DFT results

formula & symmetry & method & unit cell volume [Å³] & number of formula units Z & volume per atom [Å³] \\
\hline
Li-Ir-Cu compound Li₄IrCu & P6/mmm & r2SCAN meta-GGA & 77.82 & 1 & 12.97 \\